DFT results

When orthorhombic CO2 (Pnma) is calculated with r2SCAN+D3(BJ) (remark: doubtful: two programs disagree under rVV10), the conventional cell volume (Z = 4) is 168.2 Å³ and the volume per atom is 14.02 Å³. When monoclinic TiCrNaO4 (P21/m) is calculated with r2SCAN+rVV10, the cell volume V (Z = 2) is 165.1 Å³.